Within TASK, HgGa2Si4Se2 in P63/mmc, no. 194 is found to have a TASK-calculated energy separation between the lowest direct gap and the fundamental gap of 0.28 eV.
Within hybrid DFT (HSE06), the (010) surface of MnFe3Co in Cm, no. 8 (film 5.9 angstroms in thickness) is found to have a calculated bandgap energy of 0.00 eV.